Simulation summary

Crystal & Symmetry & Case & Method & Remark & Result & experiment \\
\hline
Rh2RuZn & P4/mmm & - & DFT-r2SCAN & - & mean interband ε″ (800–2500 nm) 78 & - \\
BiMgS2Cl & C2/m & - & DFT-r2SCAN & - & mean Bader atomic volume of bismuth 23.1 Å^3; mean Bader atomic volume of magnesium 5.8 Å^3; mean Bader atomic volume of sulfur 27.8 Å^3; mean Bader atomic volume of chlorine 30.8 Å^3 & - \\
Br7SeV3 & Cm & - & r2SCAN+U+rVV10 & - & electron mass 17° off the a-axis 7.8 m0; me* at 17° from the ab-plane normal 13 m0; electron effective mass me* along the b direction 17 m0 & - \\
Cd2ZnS3 & Imm2 & S on Zn's site & r2SCAN with HSE06 band edges & - & double donor level (+/2+) above Ev 0.31 eV; double donor level (+/2+) below Ec 2.05 eV; donor level (0/+) above Ev 0.89 eV; donor ionization energy (0/+) 1.48 eV; acceptor ionization energy (-/0) 1.82 eV; acceptor level (-/0) below Ec 0.55 eV & - \\
CoKSe2 & R3m & - & DFT-PBEsol & - & lowest optical-branch frequency at the BZ center (negative for an imaginary mode) 101.5 cm^-1 & - \\
cubic Cu3VSe4 (110) grown on cubic InSb (110) & - & - & r2SCAN+rVV10 & - & shortest film–substrate distance 2.47 Å & - \\
CuLa3S7Sn & P6_3 & 600 K & DFT-r2SCAN & - & median phonon MFP for thermal transport 25 nm; thermal-conductivity-weighted median phonon group velocity 2.3 km/s; median lifetime of heat-carrying phonons 10 ps & - \\
orpiment (As2S3) & P21/c & interstitial As, in the growth that favours it most & r2SCAN+rVV10 with HSE06 band edges & further charges may be stable; From another starting structure this defect rearranged the whole cell, so a lower form exists, its energies are upper limits, and its levels may be wrong & defect formation energy with EF halfway between the VBM and CBM 2.10 eV & - \\
Ga2Mn2Se5 & P-3m1 & 600 K & r2SCAN+rVV10 & - & frequency at which the normalised accumulated lattice thermal conductivity reaches 50% 44 cm^-1; frequency at which the normalised accumulated lattice thermal conductivity reaches 90% 97 cm^-1 & - \\
Mg2SnSe4 & I-42m & - & PET-MAD-S 1.6+D3(BJ) (machine-learned potential) & - & formation energy per atom -0.99 eV/atom & - \\
AgTe2Tl & P4/nmm & - & DFT-HSE06 & - & calculated band-gap energy (incl. SOC) 0.00 eV & AgTe2Tl (phase not stated): band gap 0.6 eV \\
As2NiTi2 & P6_3/mmc & - & DFT-r2SCAN & - & Ni quadrupolar coupling constant CQ (absolute value) 8.75 MHz; highest Ni NQR frequency 4.38 MHz & - \\